Computed values

r2SCAN+rVV10 with HSE06 band edges predicts that cubic Mg2Ge (111) on top of orthorhombic AgCuS (001) has a barrier height for holes going from Mg2Ge to AgCuS of -0.11 eV and a barrier height for electrons going from AgCuS to Mg2Ge of -0.82 eV.

r2SCAN+rVV10 with HSE06 band edges gives tetragonal LuPO4 (110) on top of cubic SrS (100) a barrier height for holes going from LuPO4 to SrS of -2.90 eV and a barrier height for electrons going from SrS to LuPO4 of 1.97 eV.